Gd$_3$Fe$_4$AmO$_{12}$ in Pm by r2SCAN+U → distance to the next valence band of its spin 0.01 eV, distance to the valence top of the other spin 1.22 eV
InGeS$_3$ in C2/m by r2SCAN+rVV10 (remark: without LO-TO splitting) → highest zone-center phonon 424 cm⁻¹
Na$_3$HfF$_7$ in Cm by r²SCAN → energy above hull 15 meV/atom, cohesive energy 4.96 eV/atom, density 4.22 g/cm³, formation energy with spin-orbit coupling -3.529 eV/atom
Ba$_2$RuNbO$_6$ in I4$_1$/amd by r²SCAN → bulk modulus 177 GPa